{"formula": "ZnPt6Ru", "sg": "P4/mmm", "xc": "r2SCAN", "ε″ (interband, 0.5 eV)": 80, "ε″ (interband, 0.75 eV)": 62, "ε″ (interband, 1 eV)": 60, "ε″ (interband, 1.25 eV)": 46, "ε″ (interband, 1.5 eV)": 41, "ε″ (interband, 2 eV)": 35}
{"formula": "MnCd2SrF8", "sg": "I-4", "xc": "r2SCAN+U", "theoretical energy band gap [eV]": 3.14}